With DD-RSH-CAM, we obtain for Mg_{Zn} in MgZn3O4 (magnesium zinc oxide) (Pmn21) (on the 4b lattice site at 0.25, 0.33, 0.5) a transition level ε(+2/0) measured from the VBM of 0.21 eV and a transition level ε(+2/0) measured down from the CBM of 4.68 eV.
With r²SCAN, we obtain for Fe_{i} in a-Hf33.33O66.67 (at.%) (site-averaged, E_F at the VBM, referenced to bcc Fe) (remark: the same calculation in HSE06 failed its lab check; a learned potential made the glass) a formation energy in charge state +4 of -5.18 eV, a formation energy in charge state +3 of -5.09 eV, a formation energy in charge state +2 of -3.67 eV, a formation energy in charge state +1 of -0.75 eV and a formation energy in charge state 0 of 3.00 eV.
With r²SCAN+U, we obtain for YMn3(BO3)4 (R3) an effective density of states in the valence band at 300 K of 4.1e+20 cm⁻³, an energy separation to the next valence band of the same spin of 0.05 eV and an absolute energy difference between the majority- and minority-spin VBMs of 1.09 eV.
With BEEF-vdW, we obtain for the (010) facet of MgRuGa2 intermetallic (P21/c) (t_film = 3.7 Å) an E_vac − E_F of 4.02 eV.